orthorhombic Ta3Si5 in #47 by DFT (PBEsol) -> volume of the unit cell (Z = 1) 121.5 Å³
orthorhombic HfNbTi2O8 in #21 by DFT (PBE) -> volume of the unit cell (Z = 2) 307.4 Å³